DFT results

We ran HSE06 on MgCdZn2Se4 (space group I-42m) and found that its unit cell volume is 404.6 Å³ and its number of atoms in the cell is 16.
When AgReO4 (space group I41/a) is calculated with r2SCAN, the volume of the conventional unit cell is 334.1 Å³ and the number of atoms in the cell is 24.
We ran r2SCAN+rVV10 on K2CdZrSe4 (space group P2/m) and found that its unit-cell volume is 213.9 Å³ and its number of formula units Z is 1.
When CrAuSn4 (space group P4/mcc) is calculated with r2SCAN, the unit-cell volume is 271.2 Å³ and the number of formula units Z is 2.
We ran PBE on CrTa2O6 (space group Immm) and found that its unit-cell volume is 445.7 Å³ and its number of formula units Z is 4.
We ran r2SCAN on Ag2SiS3 (space group Cc) and found that its conventional cell volume is 508.4 Å³, its number of atoms in the cell is 24 and its volume per atom is 21.18 Å³.
When B6N5Sb (space group R32) is calculated with rev-vdW-DF2, the volume of the conventional unit cell (hexagonal axes) is 413.9 Å³ and the number of atoms in the cell is 36.
When Ga4Bi3As (space group R3m) is calculated with PET-OMAD-S (machine-learned potential), the unit cell volume (hexagonal axes, 24 atoms) is 703.8 Å³.
When orthorhombic lutetium nickelate is calculated with r2SCAN, the volume of the unit cell (Z = 4) is 203.8 Å³.
We ran OFR2 on Ni3Sn (space group I4/mmm) and found that its unit-cell volume (Z = 2) is 99.58 Å³.
We ran PBEsol on CrCS (space group Pmn21) and found that its cell volume V is 64.45 Å³ and its number of atoms in the cell is 6.
When BaLaCoO4 (space group I4mm) is calculated with PBEsol, the cell volume V is 192.3 Å³ and the number of atoms in the cell is 14.
When Sr3Pt17Au5 (space group R3m) is calculated with r2SCAN, the volume of the conventional unit cell (hexagonal axes, 75 atoms) is 1395 Å³.
We ran r2SCAN on ZnAl2Te4 (space group P4/nbm) and found that its volume of the conventional unit cell (Z = 2) is 419.7 Å³ and its volume per atom is 29.98 Å³.
We ran SG4 on ZrVAg (space group P4/nmm) and found that its conventional cell volume is 103.8 Å³ and its number of formula units Z is 2.
We ran PBEsol on AgAuAl2O4 (space group P-6m2) and found that its unit cell volume (Z = 1) is 88.31 Å³ and its volume per atom is 11.04 Å³.
When In3AlN3As (space group R3m) is calculated with PBE, the cell volume (hexagonal axes) is 415.5 Å³ and the number of formula units Z is 3.
When In2Ge2O7 (indium germanate) (space group Fd-3m) is calculated with PET-OMat-S (machine-learned potential), the unit cell volume is 964.7 Å³ and the number of formula units Z is 8.
We ran PBE on RuNi2Si (space group Fm-3m) and found that its unit cell volume is 190.9 Å³ and its number of atoms in the cell is 16.
When K2As2SnS6 (space group P-3) is calculated with rev-vdW-DF2, the cell volume (11 atoms) is 285.7 Å³.
We ran LDA on VCdBr4 (space group C2/m) and found that its cell volume V is 306.9 Å³ and its number of formula units Z is 2.
When Ca3Al2Si3O12 (space group Ia-3d) is calculated with r2SCAN, the unit-cell volume is 1662 Å³ and the number of formula units Z is 8.
We ran PBE+U on Na2CaCo2F8 (space group R-3m) and found that its conventional cell volume (hexagonal axes) is 591.6 Å³ and its number of formula units Z is 3.
When C8H6O2 (space group P21/c) is calculated with r2SCAN+D4, the volume of the unit cell (Z = 2) is 319.0 Å³.